Simulation summary

crystal, symmetry, method, result
Cu2HgGeTe2S2, Fmm2, WC, cell volume (Z = 4) 767.3 Å³; volume per atom 23.98 Å³
CTGS (Ca₃Ga₃TaSi₂O₁₄), -, r2SCAN meta-GGA, cell volume 283.1 Å³; number of atoms in the cell 23